Calculated properties

When amorphous Si84Ca9B7 oxide is calculated with r2SCAN+rVV10 (remark: a learned potential made the glass), the vibrational entropy (300 K) is 1.74 k_B per atom and the ZPE is 103 meV per atom.
We ran PBEsol+DMFT on FePd2Se2 (Ibam) (-2.4% uniaxial strain along [010]) and found that its electronic specific heat coefficient Cel/T is 8.160 mJ/(mol K²).
We ran r2SCAN+U on Sr3CoInO6 (R-3c) and found that its vib. entropy (50 K) is 13 J/(mol K), its vib. entropy (100 K) is 57 J/(mol K), its vib. entropy (200 K) is 154 J/(mol K), its vib. entropy (298 K) is 236 J/(mol K), its vib. entropy (600 K) is 408 J/(mol K) and its vib. entropy (1000 K) is 543 J/(mol K).
We ran PBEsol+DMFT on Fe2GaB2 (Cmmm) and found that its electronic specific heat coefficient Cel/T is 28.360 mJ/(mol K²).
When Pb3ZrO5 (P2_1/c) is calculated with PET-MAD, harmonic, at constant volume, on a structure that the potential relaxed and DFT didn't, the MLIP harmonic CV(298 K) is 188.1 J/(mol K).
When AuIn5Se8 (F-43m) is calculated with r2SCAN+rVV10, the E above hull is 20 meV per atom, the E_coh is 3.35 eV per atom, the DOS at the Fermi level is 0.04 per eV per atom, the bare Sommerfeld coefficient is 1.4 mJ/(mol K²), the theoretical density is 6.39 g/cm³ and the formation energy per atom including spin-orbit coupling is -0.585 eV per atom.
When GaPO3S (P1) is calculated with r2SCAN meta-GGA, the vib. entropy (50 K) is 12.0 J/(mol K), the vib. entropy (100 K) is 34.8 J/(mol K), the vib. entropy (200 K) is 79.2 J/(mol K), the vib. entropy (298 K) is 116.4 J/(mol K), the vib. entropy (600 K) is 199.8 J/(mol K) and the vib. entropy (1000 K) is 270.0 J/(mol K).
When antimony telluroiodide (SbTeI) (C2/m) is calculated with r2SCAN+rVV10, the Cv (T = 50 K) is 45.6 J/(mol K), the Cv (T = 100 K) is 63.9 J/(mol K), the Cv (T = 200 K) is 71.7 J/(mol K), the Cv (T = 298 K) is 73.5 J/(mol K), the Cv (T = 600 K) is 74.4 J/(mol K) and the Cv (T = 1000 K) is 74.7 J/(mol K).
When Fe5Ni5Cu2 (C2/m) is calculated with r2SCAN meta-GGA, the E above hull is 69 meV per atom, the E_coh is 4.55 eV per atom, the DOS at the Fermi level is 0.64 per eV per atom, the bare Sommerfeld coefficient is 18.2 mJ/(mol K²) and the theoretical density is 8.60 g/cm³.
We ran PBEsol+DMFT on Ca2Ni6SnC (R-3m) (+2.4% biaxial (0001) strain at constant perpendicular cell length) and found that its electronic specific heat coefficient Cel/T is 21.25 mJ/(mol K²).
When C3H5KN2O5 (Pnnm) is calculated with r2SCAN+rVV10, the vib. entropy (50 K) is 26 J/(mol K), the vib. entropy (100 K) is 77 J/(mol K), the vib. entropy (200 K) is 163 J/(mol K), the vib. entropy (298 K) is 234 J/(mol K), the vib. entropy (600 K) is 398 J/(mol K) and the vib. entropy (1000 K) is 554 J/(mol K).
We ran r2SCAN meta-GGA on CaTi2SnO6 (Amm2) and found that its Cv (T = 50 K) is 27 J/(mol K), its Cv (T = 100 K) is 81 J/(mol K), its Cv (T = 200 K) is 157 J/(mol K), its Cv (T = 298 K) is 194 J/(mol K), its Cv (T = 600 K) is 232 J/(mol K) and its Cv (T = 1000 K) is 243 J/(mol K).
We ran PBEsol+DMFT on NbVFe (P4/mmm) (superlattice with a 1 + 1 repeat) and found that its electronic specific heat coefficient Cel/T is 19.683 mJ/(mol K²).
We ran a learned potential, harmonic, at constant volume, without any electrons' part, on a structure that the potential relaxed and DFT didn't on Ta2Co2CuGe (Cmcm) (element: Ge) and found that its MLIP harmonic CV(298 K) is 139.8 J/(mol K).
When Zr8Rh (I4/mmm) (in the unit cell of Nb8Rh) is calculated with PBEsol+DMFT, the electronic specific heat coefficient Cel/T is 26.613 mJ/(mol K²).
When Mg3Co2Al7 (C2/c) is calculated with r2SCAN meta-GGA, the E above hull is 66 meV per atom, the E_coh is 3.49 eV per atom, the DOS at the Fermi level is 0.36 per eV per atom, the bare Sommerfeld coefficient is 10.1 mJ/(mol K²) and the theoretical density is 3.14 g/cm³.